Cu2F5 in C2/c, at 300 K by DFT (r2SCAN) -> cubic forces at classical thermal displacements percent of harmonic 22, four phonon percent of heat carrying phonons scattering 9, tunnelling percent of conductivity 9
HgGeSe in C2/m, no. 12 by HSE06 + SOC -> undoped Seebeck coefficient with scattering by density of states (300 K) 21 μV/K, undoped Seebeck coefficient with scattering by density of states (600 K) 31 μV/K, undoped Seebeck coefficient with scattering by density of states (900 K) 33 μV/K